zinc blende CdTe, Na interstitial by the study of a defect (r2SCAN, against HSE06's band edges) -> ΔH_f of the defect at E_F = E_VBM + E_g/2 in its most favorable growth limit 0.10 eV, interstitial formation energy at mid-gap (elemental reference) -1.05 eV
rock salt CaO in Fm3̄m, Zn interstitial by the study of a defect (r2SCAN, against HSE06's band edges, with one trapped carrier's self-interaction removed) -> ΔH_f of the defect at E_F = E_VBM + E_g/2 in its most favorable growth limit 4.04 eV, interstitial formation energy at mid-gap (elemental reference) 4.04 eV
Cu₂HgSiTe₂S₂ in C2, Be interstitial by the study of a defect (r2SCAN, against HSE06's band edges) -> ΔH_f of the defect at E_F = E_VBM + E_g/2 in its most favorable growth limit 2.55 eV, interstitial formation energy at mid-gap (elemental reference) 0.99 eV
Ag₆GeO₄(SO₄) in I4₁/amd, H interstitial by the study of a defect (r2SCAN, against HSE06's band edges) -> ΔH_f of the defect at E_F = E_VBM + E_g/2 in its most favorable growth limit 0.92 eV